DFT results

r2SCAN shifted to the HSE06 gap gives orthorhombic GaScMgO₄ (Imma) a refractive index at 589 nm (along a) of 1.87, a refractive index at 589 nm (along b) of 1.89 and a refractive index at 589 nm (along c) of 1.90. r2SCAN+U shifted to the HSE06 gap gives inverse weberite MnVF₅·2H₂O a refractive index at long wavelengths of 1.48, an electronic permittivity of 2.18, a refractive index at 589 nm of 1.49, a birefringence at long wavelengths of 0.004, a birefringence at 589 nm of 0.004 and a Abbe number of 63.